rhombohedral Bi₂GeTe₄ [R3̄m], -2.4% strain applied along the [112̄0] axis by GFN1-xTB (tight binding) -> energy relative to the unstrained cell 1.844 meV/atom, uniaxial stress, positive in tension -0.951 GPa
monoclinic Ge₃S₂SeY₆ [C2/m] by r2SCAN -> mean Bader charge (Y) 1.77 e, mean Bader charge (Ge) -2.03 e, mean Bader charge (Se) -1.47 e, mean Bader charge (S) -1.53 e
tetragonal BaCaMg₂Pd [P4/mmm] by r2SCAN -> energy of formation -0.31 eV per atom
hexagonal lithium peroxide [P6₃/mmc], Fe_Li (site 1 of 2), substituted fraction x = 1/36 by TASK -> net spin moment of the cell 5 μB, largest spin moment on one atom 3.812 μB
C5H11N2O5P [P-1] by r2SCAN+rVV10 -> elastic constant (C24) -1.4 GPa, elastic constant (C25) 0.9 GPa, elastic constant (C26) -12.5 GPa, elastic constant (C34) -1.0 GPa, elastic constant (C35) -4.4 GPa, elastic constant (C36) -2.8 GPa
monoclinic Al₂As₄Ca₃ [C2/c], V_As, Wyck. 8f, x/a = 0.15, y/b = 0.09, z/c = 0.94 by r2SCAN with HSE06 band edges (remark: further charges may be stable) -> transition level above valence band (+1/0) 0.99 eV, transition level below conduction band (+1/0) 0.73 eV, transition level above valence band (0/-1) 1.27 eV, transition level below conduction band (0/-1) 0.46 eV, transition level above valence band (-1/-2) 1.59 eV, transition level below conduction band (-1/-2) 0.14 eV
amorphous Ta2O5, Ti on Ta's site, mean over sites by HSE06 (remark: this method missed its lab check; a learned potential made the glass; only 1 of 6 sites gave a value) -> vertical level above valence band (charge -1 to -2) 5.13 eV, vertical level below conduction band (charge -1 to -2) -0.29 eV, vertical level above valence band (charge -3 to -2) 3.81 eV, vertical level below conduction band (charge -3 to -2) 1.04 eV
monoclinic Ac₂Br₈Sn [C2/m] by r2SCAN+rVV10 -> volume 33.9 Å³ per atom
rhombohedral ordered Sn₀.₂₅Ge₀.₇₅Te [R3m] by r2SCAN+rVV10 -> energy of formation -0.09 eV per atom
SrCu₂O₂(101) covered by hexagonal C(0001) by r2SCAN+rVV10 (remark: this method failed a lab check: work of separation) -> work of separation 0.413 J/m²
cubic GaNd₃ [Pm3̄m] by r2SCAN -> plasma energy 4.1 eV, root mean square Fermi speed 0.37 ×10⁶ m/s, coupling weighted logarithmic mean phonon energy 6.8 meV, coupling weighted root mean square phonon energy 8.2 meV, lambda times mean square phonon energy 130 meV², phonon energy below which half of lambda lies 6.6 meV
cubic ordered In₀.₂₅Al₀.₇₅P [P4̄3m] by r2SCAN -> mean on site force constant (In) 162 N/m, mean on site force constant (Al) 171 N/m, mean on site force constant (P) 190 N/m
orthorhombic BiCaInSn [Pmmm] by r2SCAN+rVV10 -> elastic constant (C11) 53.0 GPa, elastic constant (C12) 40.2 GPa, elastic constant (C13) 41.4 GPa, elastic constant (C22) 65.2 GPa, elastic constant (C23) 40.4 GPa, elastic constant (C33) 54.7 GPa
orthorhombic YB₃O₆ (yttrium metaborate) [Ibam] by r2SCAN (remark: has imaginary modes) -> most imaginary phonon frequency -62 cm-1, highest phonon frequency 1547 cm-1, highest longitudinal phonon frequency at gamma 1544 cm-1
trigonal S₆V₅ [P3̄1c], 300 K by r2SCAN -> lattice thermal conductivity within one 100 nm grain (a) 5.2 W/(m K), lattice thermal conductivity within one 100 nm grain (b) 5.2 W/(m K), lattice thermal conductivity within one 100 nm grain (c) 7.3 W/(m K)
orthorhombic InN₄ScY₂ [Pmmm] by r2SCAN -> density 6.070 g/cm³, mean distance to the nearest neighbour 2.351 Å, lattice constant a 3.376 Å, lattice constant b 4.740 Å, lattice constant c 6.730 Å, mean distance from the In site to its 6 nearest neighbours 2.423 Å
tetragonal AlBCu₂S₄ [I4̄], Al_B, at the chemical potential limit most favorable to the defect by r2SCAN with HSE06 band edges -> formation energy with Fermi level at valence band top (charge 0) 0.30 eV, formation energy with Fermi level at valence band top (charge -1) 3.82 eV, formation energy with Fermi level at valence band top (charge -2) 6.92 eV
monoclinic ordered Bi₂Te₂.₅Se₀.₅ [C2/m] by r2SCAN+rVV10 -> net moment 0.00 μB per atom
orthorhombic HfNi₆Sc₅ [Immm] by r2SCAN -> resistivity times mean free path along worst axis 9.93 ×10⁻¹⁶ Ω m²
Li4Pd4Ge [I4/mmm] by PBEsol (remark: without LO-TO splitting) -> top optical phonon 448 cm⁻¹
tetragonal H₅PdRb₃ [P4/mbm], Hᵢ by r2SCAN with HSE06 band edges -> unpaired electrons (charge +1) 0.00, unpaired electrons (charge 0) 1, unpaired electrons (charge -1) 0.00
monoclinic AsTe₅Ti₄ [C2/m] by r2SCAN -> mean Bader charge (Ti) 1.45 e, mean Bader charge (As) -1.70 e, mean Bader charge (Te) -0.82 e
Rb2TeCl4Br2 [I4/mmm] by vdW-DF-cx -> energy of formation -1.49 eV per atom
Sc4Pt3Zn [R-3m] by r2SCAN -> volume 17.9 Å³ per atom
rhombohedral LiMoO₂ [R3̄m] by r2SCAN+U -> distance to the next valence band of its spin 0.10 eV
KMnRuO6 [P312] by r2SCAN -> hole mass (in the ab plane) 45 m_e
orthorhombic SrB₂O₄ (strontium metaborate) [Pbcn], Be_B by r2SCAN with HSE06 band edges -> emission width at 300 K (electron capture at charge 0) 0.82 eV
trigonal Cd₂Cs₃F₉Na [P3̄m1] by HSE06 -> sizes of the largest moments within atomic spheres (Cd) 0.11 μB, sizes of the largest moments within atomic spheres (F) 0.11 μB
orthorhombic MoSeTe₃W [Pmn2₁] by HSE06 (remark: doubtful: it includes the strain energy of another functional's geometry) -> energy of formation -0.33 eV per atom
monoclinic CrMgO₆Si₂ [P2₁/c] by r2SCAN+U -> energy above hull 74 meV/atom, density 3.45 g/cm³
rhombohedral Al₉LaNi₃(0001) [R32], 3 Al termination above 3 Ni by r2SCAN -> work function 4.38 eV
orthorhombic MnP₂Rh [Pmc2₁] by r2SCAN -> field gradient Vzz (Mn) -2.96 ×10²¹ V/m², field gradient's asymmetry (Mn) 0.79, quadrupole coupling size (Mn) 23.6 MHz, highest NQR line (Mn) 6.46 MHz, field gradient Vzz (Rh) -0.77 ×10²¹ V/m², field gradient's asymmetry (Rh) 0.83